Simulation summary

Ca2MgMoN4 (Pmn21), electrons; HSE06 + spin-orbit coupling; S (300 K, doping 1e+18 cm⁻³): -650 uV/K; S (300 K, doping 1e+19 cm⁻³): -452 uV/K; S (300 K, doping 1e+20 cm⁻³): -255 uV/K; S (300 K, doping 1e+21 cm⁻³): -91 uV/K
W$_{2}$N$_{3}$Br$_{3}$ (Pm), lattice fixed to that of W$_{2}$N$_{3}$I$_{3}$; DFT-HSE06; density of states within about 0.2 eV of the Fermi energy: 0.289 states/eV per atom
Mg$_{2}$Ru$_{2}$In (Cmmm); DFT-r2SCAN; ρλ along the worst axis: 52.2 ×10⁻¹⁶ Ω m²
Nb$_{8}$V$_{2}$Mo(110) surface (C2/m), 8.7 Å thick film; HSE03; density of states within about 0.2 eV of the Fermi energy: 1.001 states/eV per atom
tausonite (SrTiO$_{3}$), W$_{\mathrm{Ti}}$ defect, 1 in every 8 substituted; DFT (LDA) (remark: doubtful: the moment doesn't fit the electron count, so bands are partly filled on this k-mesh); computed largest gap near E$_{F}$: 1.563 eV; computed E$_{LUMO}$ − E$_{HOMO}$: 0.000 eV; vs measured: undoped SrTiO3 (Pm-3m): band gap = 3.2 eV (298 K)
YMgZn$_{2}$(211) surface (Fm-3m); DFT-r2SCAN; surface energy per unit area: 1.3 J/m2
CsAsF$_{4}$(100) surface (C2), 19.0 Å thick film; HSEsol+SOC; computed E$_{gap}$: 6.2 eV
Bi$_{2}$MgSe$_{4}$ (R-3m), holes; r²SCAN + spin-orbit coupling (remark: The undoped crystal's own electrons and holes change the coefficient by 10 μV/K or more up to 10¹⁸ per cm³ at 600 K and up to 10¹⁹ at 900 K, and the second set's often at heavier doping and lower temperature too. Those values, of which some even have their sign reversed, hang on the gap, and on giving electrons and holes the same relaxation time. r2SCAN usually makes a gap too narrow. HSE06 gives these bands a gap of 0.51 eV); peak relaxation-time-normalized power factor at 300 K: 2.5 ×10¹⁰ W/(m K² s)
C13H15N3O5 (P-1); r²SCAN+rVV10; electron occupation of the 2p subshell per carbon atom: 2.6; mean energy of the filled carbon 2p states measured from the valence band edge: -5.54 eV; electron occupation of the 1s subshell per hydrogen atom: 0.6; mean energy of the filled hydrogen 1s states measured from the valence band edge: -7.13 eV; electron occupation of the 2p subshell per oxygen atom: 4.8; mean energy of the filled oxygen 2p states measured from the valence band edge: -4.62 eV
SrPt$_{3}$Zn$_{2}$ (P6/mmm); DFT-r2SCAN; ħω_p (intraband, unscreened): 5.42 eV; minimum unscreened plasma energy over polarizations: 3.90 eV; first (lowest) plasmon energy: 6.21 eV; localised surface plasmon Q factor (−ε$_{1}$/ε$_{2}$) for 633 nm light: 0.06; fraction of incident sunlight absorbed by an opaque specimen: 37 %; visible transmittance T$_{vis}$ at a film thickness of 10 nm: 22 %
C2/m Ni$_{3}$Sn$_{4}$(20-1)/R-3m TlBiS$_{2}$(0001); r²SCAN+rVV10 (remark: this method failed a lab check: work of separation); interface separation energy: 0.64 J/m2
Ca$_{2}$PtRhO$_{6}$ (C2/m), T/K = 600; DFT-r2SCAN; median speed of heat-carrying phonons along the lowest-κ direction: 2.3 km s⁻¹; median relaxation time τ of the heat carriers in the most thermally resistive direction: 9.2 ps
Sr2GeSe4 (Ama2), Al on Ge's site, in the growth that favours it most; r²SCAN+rVV10 with HSE06 band edges; energy of formation for net charge +1 with the electron chemical potential at the VBM: 1.10 eV; energy of formation for net charge 0 with the electron chemical potential at the VBM: 1.16 eV; energy of formation for net charge -1 with the electron chemical potential at the VBM: 1.83 eV
LaSc$_{2}$ (P-3m1); DFT-r2SCAN; N_5d(E$_{F}$) of La in states/(eV·La atom): 0.93; N_4f(E$_{F}$) of La in states/(eV·La atom): 0.11; N_3d(E$_{F}$) of Sc in states/(eV·Sc atom): 0.74
FePt$_{12}$In$_{3}$ (P4/mmm), neutral Fe$_{\mathrm{Pt}}$ defect (site 4 of 5), 32-atom supercell, referenced to the pure elements; PET-OMat-S (machine-learned potential); formation enthalpy: 0.1 eV
PbCoHBP$_{2}$O$_{9}$ (P-1); r²SCAN+U; electron occupation of the 1s subshell per hydrogen atom: 0.3; mean energy of the filled hydrogen 1s states measured from the valence band edge: -7.35 eV; electron occupation of the 2p subshell per boron atom: 1.1; mean energy of the filled boron 2p states measured from the valence band edge: -7.37 eV; electron occupation of the 3p subshell per phosphorus atom: 1.1; mean energy of the filled phosphorus 3p states measured from the valence band edge: -6.08 eV
Mn$_{5}$Fe$_{5}$Ga$_{2}$ (C2/m); DFT-r2SCAN; ΔH$_{f}$: 0.0 eV atom⁻¹
orthorhombic MgSnN$_{2}$, Li$_{\mathrm{Mg}}$ defect; r²SCAN with HSE06 band edges (remark: further charges may be stable); photoluminescence linewidth at 300 K for recombination of a conduction-band electron with the defect in charge state 0: 0.44 eV
ordered Cd$_{0.5}$Zn$_{0.5}$Se (P-4m2), Se$_{\mathrm{i}}$ defect, optimal growth conditions for forming the defect; r²SCAN+rVV10 with HSE06 band edges; energy of formation for net charge +2 with the electron chemical potential at the VBM: 1.79 eV; energy of formation for net charge +1 with the electron chemical potential at the VBM: 1.17 eV; energy of formation for net charge 0 with the electron chemical potential at the VBM: 1.46 eV; energy of formation for net charge -1 with the electron chemical potential at the VBM: 3.77 eV; energy of formation for net charge -2 with the electron chemical potential at the VBM: 6.13 eV
tetragonal BiOBr, T/K = 300; r²SCAN+rVV10; median velocity of phonons carrying heat along the best-conducting direction: 1.7 km s⁻¹; median lifetime of heat-carrying phonons along the direction of highest thermal conductivity: 11 ps
PtCo3Ni (R3m), +0.75% uniaxial strain along [010]; DFT-PBEsol; average volume per atom: 12 Å^3/atom
V$_{5}$Ni$_{4}$Pt (P4/mmm); DFT-r2SCAN; density of states at the Fermi level: 0.80 per eV per atom
Ni$_{5}$Ga$_{3}$Sn$_{2}$ (Cmcm); DFT-r2SCAN; reflectance at a wavelength of 450 nm: 43 %; reflectance at a wavelength of 550 nm: 45 %; reflectance at a wavelength of 633 nm: 47 %; reflectance at a wavelength of 650 nm: 48 %
CaSnTe2 (P4/mmm); HSE06+D3; computed E$_{gap}$: 0.4 eV
YSc$_{3}$Ir$_{7}$Ge$_{6}$ (Im-3m), random alloy; DFT-r2SCAN; average volume per atom: 16 Å^3/atom
Sc$_{2}$ZrFe (Cmcm); DFT-r2SCAN; T$_{N}$: 564 K; mean-field critical temperature: 734 K; bandwidth of the spin-wave dispersion: 252 meV; minimum spin-wave velocity: 44 km s⁻¹
RhSF (P3m1), Va$_{\mathrm{S}}$ defect, optimal growth conditions for forming the defect; r²SCAN+rVV10 with HSE06 band edges (remark: further charges may be stable); defect formation energy E^f for a mid-gap Fermi level: 2.71 eV
PdPaS$_{3}$ (P2$_{1}$/c); DFT-r2SCAN; distance to the convex hull: 67 meV per atom; cohesive energy per atom: 5.15 eV atom⁻¹; density: 6.45 g/cc; formation enthalpy with spin-orbit coupling: -1.285 eV atom⁻¹
La$_{6}$CSe$_{3}$S$_{2}$ (C2/m); r²SCAN+rVV10; ħω_p (intraband, unscreened): 3.31 eV; minimum unscreened plasma energy over polarizations: 2.90 eV; first (lowest) plasmon energy: 11.66 eV; fraction of incident sunlight absorbed by an opaque specimen: 56 %; visible transmittance T$_{vis}$ at a film thickness of 10 nm: 75 %; width of the hyperbolic region: 0.00 eV
VFe$_{3}$Pt$_{4}$ (Pmma); DFT-r2SCAN; electron occupation of the 3d subshell per vanadium atom: 3.8; E$_{F}$-referenced center of mass of the occupied V 3d partial DOS: -2.19 eV; electron occupation of the 3d subshell per iron atom: 6.5; E$_{F}$-referenced center of mass of the occupied Fe 3d partial DOS: -3.34 eV; electron occupation of the 5d subshell per platinum atom: 9.0; E$_{F}$-referenced center of mass of the occupied Pt 5d partial DOS: -3.92 eV
Cr$_{3}$N$_{2}$ (R-3c); DFT-r2SCAN; computed E$_{gap}$: 0.0 eV
cubic perovskite BaMoO3 (Pm-3m), -3% uniaxial strain along [111], other dimensions held; PET-OMAD-S (machine-learned potential); strain-induced change in total energy: 11.15 meV per atom; uniaxial stress σ (positive in tension): -9.414 GPa